DFT results

EAM (force field) gives Ag<sub>5</sub>Cu<sub>4</sub> (Fmm2) a cell volume V (Z = 4) of 532.9 Å³. PBEsol gives Nb9Fe2Ru (C2/m) a cell volume V of 380.0 Å³ and a number of atoms in the cell of 24. r2SCAN gives Ta<sub>2</sub>Nb<sub>2</sub>V<sub>7</sub>Ge (P-3m1) a cell volume V (12 atoms) of 179.8 Å³. r²SCAN+rVV10 predicts that Ga<sub>3</sub>AsTeSe<sub>2</sub> (Cm) has a cell volume V of 353.5 Å³, a number of formula units Z of 2 and a volume per atom of 25.25 Å³. r²SCAN+D3(BJ) predicts that ZrSn<sub>2</sub>PtSe<sub>8</sub> (P2/m) has a cell volume V of 304.9 Å³, a number of formula units Z of 1 and a volume per atom of 25.41 Å³. r2SCAN predicts that YZn<sub>2</sub>MoO<sub>6</sub> (R-3m) has a cell volume V (hexagonal axes, 30 atoms) of 354.9 Å³. RPBE predicts that CoPtAl<sub>6</sub> (P-6m2) has a cell volume V (Z = 1) of 123.8 Å³. r2SCAN gives WPd4 (R-3m) a cell volume V (hexagonal axes, Z = 3) of 225.8 Å³.